First-principles data

formula & symmetry & method & result \\
\hline
orthorhombic erbium chromite & - & r²SCAN+U shifted to the HSE06 gap & RI (long-wavelength limit) 2.09; high-frequency dielectric constant 4.37; refractive index at a wavelength of 589 nm 2.13; long-wavelength birefringence 0.038; optical birefringence at 589 nm 0.041; Abbe's number 38 \\
monoclinic ordered Hf₀.₅Zr₀.₅Mo₂O₈ & C2, no. 5 & MACE-MPA-0 (machine-learned potential) & volume 14 Å³/atom \\